PBEsol+DMFT predicts that Ni8MoCr [P4/m] has a γ of 48.47 mJ/(mol K²).